First-principles data

When ReMo3O12 [P1] is calculated with r2SCAN+U, the average linear thermal expansivity at room temperature from a full QHA calculation with r2SCAN+U is 19.4 10⁻⁶/K and the percentage of the positive CTE contribution offset by negative-Grüneisen modes at room temperature (r2SCAN+U) is 3 %.